First-principles data

When cubic Y2SnS4 (space group Fd-3m, no. 227) is calculated with r2SCAN with spin–orbit coupling, the spin-orbit-induced spin splitting in the valence band is 0.00 meV, the valence-band spin-splitting strength αv is 0.00 eV Å, the spin splitting of the conduction band is 0.00 meV and the conduction-band spin-splitting constant α is 0.00 eV Å.
When hexagonal yttrium orthophosphate (space group P6_222, no. 180) (for T = 300 K) is calculated with r²SCAN, the single-grain lattice thermal conductivity κl (a axis, 100 nm grain) is 2.5 W/(m·K), the lattice contribution to the thermal conductivity along b within one grain of size 100 nm is 2.5 W/(m·K) and the κL ∥ c (within one 100 nm grain) is 4.0 W/(m·K).